formula	symmetry	method	result
Ca5Mg	P4/mmm, No. 123	DFT-HSE06	unit cell volume 239.6 Å³; number of formula units Z 1; volume per atom 39.94 Å³
InGaAlN3	Imm2	MACE-MPA-0 (machine-learned potential)	volume of the conventional unit cell 150.6 Å³; number of formula units Z 2
ZrMoN	P4/nmm	DFT-r2SCAN	unit cell volume (6 atoms) 80.76 Å³; volume per atom 13.46 Å³
In4BAs2PSb2	Cm, No. 8	DFT-PBEsol	volume of the conventional unit cell (Z = 2) 527.6 Å³